Calculated properties

compound	symmetry	system	theory	result
URb2Sb2Se6	C2/m	-	r²SCAN+rVV10	absolute value of the spin moment μS at the U site (SOC included) 1.85 Bohr magnetons
Pt9RhCo2	P4/mmm	-	r²SCAN	total DOS at the Fermi energy calculated with SOC 0.97 per eV per atom; cohesive energy including spin-orbit coupling 5.15 eV per atom
Al2InIr3(110)	P4/mmm	10.5 Å film	r²SCAN	surface energy 2.00 J/m²
Ti2NbC	C2/m	-	r²SCAN	absorptive part of the interband relative permittivity at 0.5 eV 66; absorptive part of the interband relative permittivity at 0.75 eV 38; absorptive part of the interband relative permittivity at 1 eV 32; absorptive part of the interband relative permittivity at 1.25 eV 30; absorptive part of the interband relative permittivity at 1.5 eV 24; absorptive part of the interband relative permittivity at 2 eV 20